First-principles data

Crystal & Symmetry & Theory & Result \\
\hline
TaCo3CuAs4 & P21/m & r2SCAN+rVV10 & unit cell volume 1002 Å³; number of formula units Z 8 \\
Ni$_4$H$_3$ & #65 & r2SCAN & unit cell volume 95.62 Å³; number of formula units Z 2 \\
Mo$_2$CoB$_2$ & #127 & r2SCAN & cell volume (Z = 2) 103.1 Å³ \\
ZrFePd4 & F-43m & r2SCAN & unit-cell volume 392.4 Å³; number of atoms in the cell 24 \\
NbSb$_3$(PO$_4$)$_6$ & #146 & r2SCAN & conventional cell volume (hexagonal axes) 1415 Å³; number of formula units Z 3 \\
HfAuN & #139 & PBEsol & conventional cell volume (12 atoms) 191.2 Å³ \\
ferroelectric LiNbO$_3$ & - & WC & unit cell volume (hexagonal axes, Z = 6) 318.9 Å³ \\
Co$_2$PdNiGe$_8$ & #5 & PBEsol & cell volume V 356.8 Å³; number of atoms in the cell 24 \\
InAl$_2$P$_3$ & #71 & MS0 & conventional cell volume (12 atoms) 211.6 Å³ \\
MnSnNi$_6$ & #225 & r2SCAN & unit cell volume 383.0 Å³; number of atoms in the cell 32 \\
Ag$_3$InGa$_2$Se$_6$ & #82 & r2SCAN & cell volume (48 atoms) 1244 Å³ \\
KLaSiS$_4$ & #11 & r2SCAN+rVV10 & cell volume V (14 atoms) 353.9 Å³ \\
NbRu$_5$Al$_4$ & #123 & r2SCAN & unit-cell volume (10 atoms) 138.5 Å³ \\
TiRuNiIr & #99 & PET-OMat-S (machine-learned potential) & unit cell volume (4 atoms) 55.26 Å³ \\
D019 Mg$_3$Cd & - & B3LYP & cell volume V 177.6 Å³; number of formula units Z 2; volume per atom 22.20 Å³ \\
GeCO$_4$ & #5 & PBE & unit cell volume 281.8 Å³; number of atoms in the cell 24 \\
HfTiSiGe & Pm & TPSS & unit cell volume 131.7 Å³; number of formula units Z 2 \\
Ge$_3$Si & #187 & PET-MAD-S 1.6 (machine-learned potential) & conventional cell volume 177.3 Å³; number of formula units Z 2; volume per atom 22.16 Å³ \\
WS$_3$ & #221 & vdW-DF-C09 & cell volume (4 atoms) 100.8 Å³ \\
CsCl-type CoSi & #221 & PBEsol & cell volume (Z = 1) 20.86 Å³; volume per atom 10.43 Å³ \\
RbNaGe$_2$I$_6$ & #146 & r2SCAN & unit cell volume (hexagonal axes, 30 atoms) 1281 Å³ \\
IrCo$_2$Ni & #156 & PET-OMat-S (machine-learned potential) & unit cell volume (Z = 1) 48.32 Å³ \\
Sc6Ir3CuAg2 & Immm & PBEsol & unit cell volume 411.3 Å³; number of formula units Z 2 \\
SnGeTe$_2$ & #123 & r2SCAN & unit-cell volume 118.2 Å³; number of formula units Z 1 \\